Computed values

GaSb doped to 10^20.1 cm⁻³ with zinc and grown at 500 °C with the anion chemical potential a fraction 0.7 of the way from the anion-poor to the anion-rich limit by VASP (PBEsol with hybrid band edges) (remark: in holes, at the solubility limit) => log10 of the doping limit in cm⁻³ 20.20